Calculated properties

1. LaPt2Zn2 in I4/mmm: MACE-MPA-0 (machine-learned potential) (remark: without LO-TO splitting) highest zone-center phonon 163 cm-1
2. S3SiTl2 in P-1, silicon self-interstitial (Si_{i}): HSE06 (remark: further charges may be stable) transition level above valence band (+4/+3) 0.58 eV, transition level below conduction band (+4/+3) 2.06 eV, transition level above valence band (+3/+2) 0.65 eV, transition level below conduction band (+3/+2) 1.99 eV, transition level above valence band (+2/+1) 1.20 eV, transition level below conduction band (+2/+1) 1.44 eV
3. white tin (Sn): optB88-vdW density of states within about 0.2 eV of the Fermi level 0.507 states/eV per atom, mean Fermi velocity 12.19 10⁵ m/s, Drude plasma energy (mean over directions) 8.763 eV, Drude plasma energy (in the basal plane) 9.127 eV, Drude plasma energy (along c) 7.986 eV, resistivity times mean free path, ρλ (mean over directions) 8.518 10⁻¹⁶ Ω m²
4. CsYGeBr6 in P312: r2SCAN+rVV10 shifted to the HSE06 gap onset of direct absorption at 1 per μm 4.45 eV, calculated onset above band gap 0.02 eV, onset of direct absorption at 10 per μm 4.49 eV, direct absorption at 589 nm 0.00 per μm, efficiency of an ideal solar cell 0.5 μm thick by direct absorption 0.0 %
5. Zn2BeO3 in Imm2, at 600 K: r²SCAN lattice thermal conductivity 9.8 W/(m K), isotopically pure lattice thermal conductivity 10 W/(m K), lattice thermal conductivity in 100 nm grains 7.0 W/(m K), lattice thermal diffusivity 2.6 mm²/s, isochoric heat capacity 3.80 MJ/(m³ K), heat capacity weighted anharmonic linewidth percent of frequency 2.7
6. AgW3O9F in Cc: r2SCAN shifted to the HSE06 gap onset of direct absorption at 1 per μm 2.88 eV, calculated onset above band gap 0.00 eV, onset of direct absorption at 10 per μm 2.95 eV, direct absorption at 589 nm 0.00 per μm, efficiency of an ideal solar cell 0.5 μm thick by direct absorption 6.1 %
7. γ-CsI3Pb in Pnma: r²SCAN electronic permittivity by r2SCAN 4.98
8. IrLiNb in P-62m: LDA (remark: doubtful: it includes the strain energy of another functional's geometry) formation energy -0.19 eV/atom
9. InSbS4 in P2/m: HSE06 + SOC undoped carriers of each sign (600 K) 1.8e+15 per cm³, undoped carriers of each sign (900 K) 1.5e+17 per cm³
10. La4Cu2N in C2/m: r²SCAN log moment slope with log volume 1.58, hydrostatic bulk modulus 52.3 GPa
11. AlLaO8P2 in P-3, at a temperature of 600 K: r²SCAN frequency below which heat is carried (50%) 183 cm-1, frequency below which heat is carried (90%) 548 cm-1
12. Cd3HgTe4 in P-4m2, tellurium-on-mercury antisite (Te_{Hg}), at the chemical potential limit most favorable to the defect: r2SCAN+rVV10 with HSE06 band edges (remark: further charges may be stable) formation energy with Fermi level at valence band top (charge +2) 0.69 eV, formation energy with Fermi level at valence band top (charge +1) 0.83 eV, formation energy with Fermi level at valence band top (charge 0) 1.18 eV, formation energy with Fermi level at valence band top (charge -1) 2.09 eV, formation energy with Fermi level at valence band top (charge -2) 2.88 eV
13. AlBMg2O5 in Pbam: r2SCAN+rVV10 calculated band gap 6.27 eV
14. ClO3RbU in P2_1/m: r2SCAN shifted to the HSE06 gap + SOC refractive index at 589 nm (perpendicular to the ab plane) 1.82, refractive index at 589 nm (along a) 1.84, refractive index at 589 nm (along b) 1.93
15. ferroelectric orthorhombic ZrO2(210)/hexagonal WC(11-20) interface: r2SCAN+rVV10 (remark: this method missed its lab check) static permittivity of the film along the normal 22.6
16. Y3AgCuAuTe6 in P3: r²SCAN volume 30.3 Å³/atom
17. NaPuO2 in C2/c: r²SCAN calculated least direct gap 0.58 eV, calculated band gap with spin-orbit coupling 0.32 eV
18. Ga2O8SbTa in P2/c: r²SCAN formation energy -2.21 eV/atom
19. Hf4Se3Ta4Te in I4mm: r2SCAN+D3(BJ) bulk modulus 68 GPa
20. U2Re3Si in P63/mmc: r²SCAN density 16.91 g/cm³, cohesive energy 6.60 eV/atom, states at Fermi level 0.954 per eV per atom
21. Co2TaZr in P2_1/m: PBEsol formation energy -0.30 eV/atom
22. FeNi5Pd2 in Pbam, neutral iron vacancy (V_{Fe}), 32-site supercell: HSE06 largest spin moment on one atom 3.592 μB
23. InNaP2S3Se3 in P1: HSE06+D3 calculated band gap 2.49 eV
24. LTO CuLa2O4: r²SCAN magnetic moment 0.00 μB/atom